NbW3 in R-3m by PET-OMat-S (machine-learned potential) => conventional cell volume (hexagonal axes) 199.3 Å³, number of atoms in the cell 12
HfSiO₄ in F-43m by PBE => conventional cell volume (24 atoms) 564.3 Å³, volume per atom 23.51 Å³
ordered LiBr₀.₅Cl₀.₅ in Imma by PET-MAD-S 1.6+D3(BJ) (machine-learned potential) => conventional cell volume (32 atoms) 578.0 Å³
CsMnOsO₆ in P-31m by r²SCAN => conventional cell volume 300.2 Å³, number of atoms in the cell 18